Q: What does r²SCAN+rVV10 give for Cd4MnTe5 (I-4)?
A: The volume of the unit cell (20 atoms) is 677.2 Å³.

Q: What does PBE+U give for Ba2SrNi2O6 (I4/mmm)?
A: The unit-cell volume (22 atoms) is 328.9 Å³.